Zn$_{0.5}$Cd$_{0.5}$Se/Hg$_{0.375}$Cd$_{0.375}$Mg$_{0.25}$S$_{0.625}$Se$_{0.375}$ heterojunction grown on InP(001); HSE06 + SOC; electron barrier from the first layer into the second: -0.433 eV; hole barrier from the first layer into the second: 0.207 eV; calculated first layer's gap: 1.75 eV; calculated second layer's gap: 1.52 eV
Mo1 S2 Te2 W1 (P2/m), two-dimensional crystal, 1 monolayer; r2SCAN+D3(BJ); cleavage energy: 0.46 J/m²